TaSBr (F-43m) was studied in r²SCAN, where its cell volume V (48 atoms) equals 1087 Å³ and its volume per atom equals 22.65 Å³.